First-principles data

Q: What does HSE06 hybrid DFT give for Cr$_{2}$V$_{4}$Se$_{9}$ (C2/c)?
A: The computed energy gap is 0.00 eV.

Q: What does r2SCAN meta-GGA give for YbZn$_{2}$P$_{2}$ (P$\bar{3}$m1)?
A: The Re(ε) at 633 nm is 11 and the imaginary part of the dielectric function at 633 nm is 4.7.